Formula  Symmetry  System  Functional  Density of states N(E) averaged over approximately EF ± 0.2 eV [states/eV per atom]
NbSn2Se6  C2/m  at p = 1 GPa  TM  0.228